First-principles data

- Pt4Se7S (P3m1): rVV10 cell volume V 257.7 Å³, number of formula units Z 1
- Al3Cu2Sc (P6/mmm): DFT-LDA cell volume V (6 atoms) 89.84 Å³
- IrNiSi2 (Pmm2): PET-OMat-S (machine-learned potential) cell volume V (Z = 1) 51.16 Å³, volume per atom 12.79 Å³
- Al3Ag5Sb4 (Pmm2): DFT (PBEsol) cell volume V (12 atoms) 247.0 Å³, volume per atom 20.58 Å³
- TiBaSe3 (P4mm): HISS cell volume V (5 atoms) 128.7 Å³
- hexagonal ZrP: r2SCAN meta-GGA cell volume V (Z = 4) 149.7 Å³
- NbAgCl6 (R3): vdW-DF-cx cell volume V (hexagonal axes, 24 atoms) 607.0 Å³
- Sn2ZnBeSb4 (I-4): r2SCAN meta-GGA cell volume V (16 atoms) 477.8 Å³
- TaZrCo4Si4 (Cmmm): r2SCAN meta-GGA cell volume V (20 atoms) 256.9 Å³
- ZnHgMgCdS4 (C2): PET-OMAD-S (machine-learned potential) cell volume V 364.8 Å³, number of formula units Z 2
- half-Heusler BiCoZr: PBEsol+U cell volume V (Z = 4) 226.6 Å³
- Nb3TaC4 (Imm2): MACE-MPA-0 (machine-learned potential) cell volume V 188.1 Å³, number of formula units Z 2, volume per atom 11.76 Å³
- tetragonal spinel Mn3O4: PET-OMat-S (machine-learned potential) (remark: not the ground state) cell volume V 334.6 Å³, number of formula units Z 4
- TlZnLa (P6_3/mmc): MACE-MPA-0 (machine-learned potential) cell volume V (Z = 2) 154.7 Å³, volume per atom 25.79 Å³
- Al5Cu6W (Cmmm): SG4 cell volume V (Z = 2) 315.7 Å³
- Mo4HfTa (P-3m1): optB88-vdW cell volume V 101.1 Å³, number of formula units Z 1